Q: What does DFT (r2SCAN) give for BaY2Zn3 (P4/mmm)?
A: The formation energy per atom is -0.29 eV/atom.

Task: estimate the DFT (PBEsol) result for the Nb-Ni compound NbNi3 (P63/mmc).
Answer: formation energy per atom -0.32 eV/atom
Experiment gives NbNi3 (δ) a formation enthalpy of -130 kJ/mol, or -0.33 eV/atom.